DFT results

According to r²SCAN+rVV10, ordered Rb0.5K0.5NaS in P4mm, tetragonal has a unit cell volume (6 atoms) of 158.0 Å³ and a volume per atom of 26.34 Å³.

According to PBEsol, ordered ZnSn0.5Si0.5SbP in P1, triclinic has a unit cell volume (8 atoms) of 194.4 Å³.

At the rSCAN level, the magnesium rhodium cobalt carbide MgRhCo2C in P4/mmm, tetragonal (remark: doubtful) shows a unit cell volume of 58.00 Å³, a number of atoms in the cell of 5 and a volume per atom of 11.60 Å³.

At the r²SCAN level, Y2MgC in P63/mmc shows a unit cell volume of 191.8 Å³ and a number of atoms in the cell of 8.

At the r²SCAN level, the iron aluminum germanide FeAlGe in I4mm, tetragonal shows a unit cell volume of 77.73 Å³ and a number of atoms in the cell of 6.

At the r²SCAN level, Ti3CdB4 in R-3m shows a unit cell volume (hexagonal axes, Z = 3) of 268.1 Å³.

At the MACE-MPA-0 (machine-learned potential) level, Na2LiBa3SbBi2 in Amm2 shows a unit cell volume (18 atoms) of 647.6 Å³.

According to PET-OMat-S (machine-learned potential), Os2Ni9As in P4/mmm has a unit cell volume of 140.4 Å³ and a number of atoms in the cell of 12.

At the r²SCAN+rVV10 level, the tin niobium oxide SnNb2O5 in Pc, monoclinic shows a unit cell volume (Z = 10) of 1106 Å³.

According to r²SCAN+rVV10, InBNP in P3m1, trigonal has a unit cell volume of 59.27 Å³ and a number of formula units Z of 1.

At the PET-OMat-S (machine-learned potential) level, CoAg2Al2 intermetallic in Imm2, orthorhombic shows a unit cell volume (10 atoms) of 153.1 Å³ and a volume per atom of 15.31 Å³.

According to r²SCAN, Te2S in C2 has a unit cell volume of 192.4 Å³ and a number of formula units Z of 2.

According to PET-OMAD-S (machine-learned potential), ordered Cd0.25Zn0.75O in P3m1, trigonal has a unit cell volume (8 atoms) of 102.2 Å³.

At the PBE level, diaspore-type HScO2 shows a unit cell volume of 161.5 Å³ and a number of formula units Z of 4.

At the HSE06 level, Pd2Ni4ZnCd5 intermetallic in I4/mmm, tetragonal shows a unit cell volume of 362.6 Å³, a number of formula units Z of 2 and a volume per atom of 15.11 Å³.

According to PBEsol, the indium telluride In3Te2 in C2/m, monoclinic has a unit cell volume (Z = 2) of 296.9 Å³.